First-principles data

Task: estimate the PBE result for AgICl8 (C2/c).
Answer: volume of the conventional unit cell (Z = 4) 1512 Å³ and volume per atom 37.79 Å³

Q: What does HSE06 give for CsLiZn3O4 (Cm)?
A: The unit-cell volume is 238.7 Å³ and the number of atoms in the cell is 18.

Task: estimate the r²SCAN result for SrZnTe2 (Pmn21).
Answer: unit-cell volume 2648 Å³ and number of atoms in the cell 80

Task: estimate the r²SCAN result for Y7Pd2Te2 (Imm2).
Answer: conventional cell volume (22 atoms) 608.7 Å³

Task: estimate the r²SCAN result for BaGaPO (P3m1).
Answer: cell volume (Z = 1) 87.13 Å³ and volume per atom 21.78 Å³

Q: What does r²SCAN give for MoIrSi (Pnma)?
A: The cell volume (12 atoms) is 170.0 Å³.

Task: estimate the PBEsol result for Ti5Co2NiC5 (Pmma).
Answer: cell volume V 265.7 Å³ and number of formula units Z 2

Task: estimate the PET-MAD-S 1.6 (machine-learned potential) result for La2ZnAl3 (R-3m).
Answer: conventional cell volume (hexagonal axes) 396.8 Å³ and number of formula units Z 3

Task: estimate the r²SCAN result for ordered Sr1.5Ca3.5Pd2 (C2/m).
Answer: unit cell volume (28 atoms) 881.2 Å³

Task: estimate the HSEsol result for Sr4Th3Sn2As8 (R-3m).
Answer: cell volume V (hexagonal axes, Z = 3) 1437 Å³ and volume per atom 28.18 Å³

Q: What does revPBE give for MoSi2 (P6/mmm)?
A: The unit-cell volume is 42.64 Å³, the number of atoms in the cell is 3 and the volume per atom is 14.21 Å³.

Task: estimate the HISS result for CuNiSi4 (R-3m).
Answer: volume of the conventional unit cell (hexagonal axes) 246.5 Å³ and number of atoms in the cell 18

Q: What does rigid-ion Morse (force field) give for Sr2SnO4 (Cmce) (remark: doubtful)?
A: The unit cell volume is 420.7 Å³, the number of formula units Z is 4 and the volume per atom is 15.03 Å³.

Q: What does LAK give for Sc3Al2As3Se3 (Pmm2)?
A: The volume of the unit cell (11 atoms) is 316.7 Å³ and the volume per atom is 28.79 Å³.

Task: estimate the optB86b-vdW result for Sr2Ni2GaGe (P4mm).
Answer: volume of the unit cell (6 atoms) 132.1 Å³ and volume per atom 22.02 Å³

Task: estimate the SevenNet-l3i5 (machine-learned potential) result for zircon GdVO4.
Answer: cell volume V (Z = 4) 342.1 Å³